{"compound": "MnNi2Pt8", "space_group": "C2/m, #12", "method": "r2SCAN", "net moment per formula unit [μB]": 8.28}
{"compound": "Dy2IrRu3Si4", "space_group": "C222", "method": "TASK", "remark": "another spin order may be lower", "net moment per formula unit [μB]": 9.71}
{"compound": "inverse Heusler Mn2RuSi", "space_group": "F-43m", "method": "PBE", "remark": "doubtful; other calculations of this phase find no net moment", "net moment per formula unit [μB]": 2.01}
{"compound": "HfVO4", "space_group": "C2/m", "method": "TASK", "net moment per formula unit [μB]": 1.00}
{"compound": "Pd5Tl2Se2", "space_group": "P4/mmm, #123", "method": "r2SCAN+rVV10", "net moment per formula unit [μB]": 0.00}
{"compound": "RbTaTeO6", "space_group": "P2/c, #13", "method": "HSE06", "net moment per formula unit [μB]": 0.00}
{"compound": "InOF", "space_group": "Fddd", "method": "r2SCAN", "net moment per formula unit [μB]": 0.00}
{"compound": "Cs4Cd2GeSiTe8", "space_group": "P-42m, #111", "method": "r2SCAN+rVV10", "net moment per formula unit [μB]": 0.00}
{"compound": "paramelaconite (Cu4O3)", "method": "vdW-DF3-opt2", "remark": "in its own antiferromagnetic order", "net moment per formula unit [μB]": 0.00}
{"compound": "NbFe2B4", "space_group": "Immm", "method": "BEEF-vdW", "remark": "other calculations of this phase find no net moment", "net moment per formula unit [μB]": 2.04}
{"compound": "KAl2O2N", "space_group": "Amm2, #38", "method": "r2SCAN+rVV10", "net moment per formula unit [μB]": 0.00}
{"compound": "Co4Pt4Ni", "space_group": "I4/mmm, #139", "method": "r2SCAN", "net moment per formula unit [μB]": 10.00}
{"compound": "VSeTe", "space_group": "C2/m, #12", "method": "rev-vdW-DF2", "remark": "other calculations of this phase find no net moment", "net moment per formula unit [μB]": 0.53}
{"compound": "BaTa12S8", "space_group": "C2, #5", "method": "r2SCAN", "net moment per formula unit [μB]": 0.00}
{"compound": "Li6FeH8", "space_group": "Fm-3m, #225", "method": "r2SCAN", "net moment per formula unit [μB]": 0.00}
{"compound": "Zn2TaN3", "space_group": "Cmc21", "method": "r2SCAN", "net moment per formula unit [μB]": 0.00}